Calculated properties

r2SCAN run on tetragonal GaAlPBi [P-4m2] finished: volume of the unit cell = 204.9 Å³, number of formula units Z = 2
r2SCAN run on MgRu2Si2 [I4/mmm] finished: volume of the conventional unit cell (Z = 2) = 156.6 Å³
r2SCAN run on monoclinic Pa2CrSi2 (protactinium chromium silicide) [C2/c] finished: unit-cell volume (20 atoms) = 391.0 Å³
WC run on monoclinic CuZnS2 (copper zinc sulfide) [C2/m] finished: unit cell volume = 128.9 Å³, number of atoms in the cell = 8
r2SCAN+rVV10 run on rhombohedral Sn15TaTe16 (tin tantalum telluride) [R3m] finished: unit-cell volume (hexagonal axes, Z = 3) = 3006 Å³, volume per atom = 31.31 Å³
PBE+D3(BJ) run on trigonal ZrSeTe [P3m1] finished: volume of the unit cell (3 atoms) = 79.39 Å³, volume per atom = 26.46 Å³
PBEsol run on Ba4Al6O12Te [I-43m] finished: cell volume = 891.4 Å³, number of atoms in the cell = 46
r2SCAN+rVV10 run on monoclinic AgCu2SbO4 [Pm] finished: unit cell volume = 948.2 Å³, number of formula units Z = 9
r2SCAN run on β-FeSe [P4/nmm] finished: unit-cell volume (Z = 2) = 89.24 Å³
LDA run on tetragonal IrAlO4 (iridium aluminum oxide) [I41md] finished: volume of the conventional unit cell (Z = 4) = 228.6 Å³
r2SCAN run on triclinic SnSiO4 [P-1] finished: volume of the unit cell = 425.2 Å³, number of formula units Z = 6, volume per atom = 11.81 Å³
PBEsol run on orthorhombic Ti-W compound TiW2 [Fmmm] finished: unit-cell volume (Z = 4) = 187.9 Å³, volume per atom = 15.66 Å³
PBEsol run on tetragonal Ca3ZnIn4N4 (calcium zinc indium nitride) [I4mm] finished: volume of the conventional unit cell (24 atoms) = 413.9 Å³
PBEsol run on monoclinic Ba-Mg-Cu compound BaMgCu2 [C2/m] finished: volume of the conventional unit cell (8 atoms) = 190.6 Å³
revPBE run on B2 RuAl [Pm-3m] finished: unit cell volume (Z = 1) = 27.46 Å³, volume per atom = 13.73 Å³
r2SCAN+U run on monoclinic TlV3O8 (thallium vanadium oxide) [P21/m] finished: unit cell volume = 327.8 Å³, number of formula units Z = 2, volume per atom = 13.66 Å³
PET-OMAD-S+D3(BJ) (machine-learned potential) run on orthorhombic Ga2AlSb3 (gallium aluminum antimonide) [C2221] finished: unit-cell volume (24 atoms) = 665.8 Å³
PET-OMat-S (machine-learned potential) run on orthorhombic Ti-Ta-Co-Al compound Ti3TaCo4Al4 [Pmm2] finished: unit cell volume = 167.1 Å³, number of formula units Z = 1, volume per atom = 13.93 Å³
PBE+D3(BJ) run on triclinic Sb4SeTe5 [P-1] finished: conventional cell volume (10 atoms) = 305.8 Å³, volume per atom = 30.58 Å³
r2SCAN+U run on trigonal Mn4Ta2O9 (manganese tantalum oxide) [P-3c1] finished: cell volume V = 352.2 Å³, number of atoms in the cell = 30, volume per atom = 11.74 Å³
LDA run on TiIn [P4/mmm] finished: unit cell volume = 35.68 Å³, number of formula units Z = 1
r2SCAN run on tetragonal CuZn2InSe4 (copper zinc indium selenide) [I-42m] finished: cell volume V = 378.1 Å³, number of atoms in the cell = 16, volume per atom = 23.63 Å³
AM05 run on trigonal MgSiP2 [P3m1] finished: unit cell volume (4 atoms) = 86.44 Å³
r2SCAN run on Li2AcCu9 [R-3m] finished: unit cell volume (hexagonal axes) = 536.0 Å³, number of formula units Z = 3, volume per atom = 14.89 Å³
r2SCAN run on hexagonal Zn-Ga-Sn compound ZnGa4Sn [P6/mmm] finished: unit cell volume = 118.1 Å³, number of formula units Z = 1
r2SCAN+rVV10 run on hexagonal CdSi4P4Cl2 [P63mc] finished: unit cell volume = 474.3 Å³, number of atoms in the cell = 22
r2SCAN run on Mn4FeB2P [I4/mcm] finished: conventional cell volume (Z = 4) = 319.0 Å³
r2SCAN run on tetragonal Sc-Hf-In compound Sc2HfIn [P4/mmm] finished: volume of the unit cell (Z = 1) = 91.14 Å³
r2SCAN+rVV10 run on triclinic BaCeAg2Cl8 (barium cerium silver chloride) [P-1] finished: cell volume = 317.2 Å³, number of formula units Z = 1
r2SCAN run on La2LuAlO6 [R-3] finished: unit-cell volume (hexagonal axes) = 382.1 Å³, number of formula units Z = 3
r2SCAN run on Ca3La3Cr2N7 [R3] finished: cell volume V (hexagonal axes) = 696.1 Å³, number of formula units Z = 3
r2SCAN run on Hf2RhAu [P4/mmm] finished: unit cell volume = 73.24 Å³, number of atoms in the cell = 4